DFT results

rutile TiO$_2$ (space group P4$_2$/mnm, #136), Mg-for-Ti substitution paired with a Nb-for-Ti substitution (MgTi–NbTi) by HSE06 (remark: sensitive to the host's soft mode; the host may rearrange around Mg_Ti–Nb_Ti(+1)) -> metastable trap level E$_t$ − E$_v$ (0/+1) 0.60 eV, metastable trap depth E$_c$ − E$_t$ (0/+1) 2.78 eV
Sr2LaGaO5 (space group Fmmm) by r²SCAN -> elastic stiffness C11 157 GPa, elastic stiffness C12 58.1 GPa, elastic stiffness C13 78.4 GPa, elastic stiffness C22 187 GPa, elastic stiffness C23 79.5 GPa, elastic stiffness C33 201 GPa